Simulation summary

At the r²SCAN level, GaIn₅As₃PSb₂ in P1 shows a maximum first-shell bond length around gallium of 2.511 Å.